DFT results

| Crystal | Space group | Method | Highest polar longitudinal frequency [cm-1] |
|---|---|---|---|
| MgZrN2 | R-3m, rhombohedral | r²SCAN | 676 |